Computed values

We ran revPBE on ZnSe (remark: doubtful: it includes the strain energy of another functional's geometry) and found that its total energy per atom referenced to the wurtzite (B4) structure is -1.47 meV/atom.

When rocksalt CdS is calculated with PBE (remark: doubtful: it includes the strain energy of another functional's geometry), the total energy per atom referenced to the wurtzite (B4) structure is 136.4 meV/atom.